DFT results

LDA gives YTlSe₂ (space group No. 194) a unit cell volume (Z = 2) of 217.3 Å³ and a volume per atom of 27.16 Å³.
r2SCAN predicts that Mg2Pd5HgTl2 (space group R-3m) has a unit cell volume (hexagonal axes, Z = 3) of 520.2 Å³.
r2SCAN predicts that PtCaGe₂ (space group No. 71) has a unit cell volume of 629.8 Å³ and a number of formula units Z of 8.
r²SCAN+rVV10 gives InIrLu₂ (space group No. 225) a unit cell volume of 335.0 Å³ and a number of formula units Z of 4.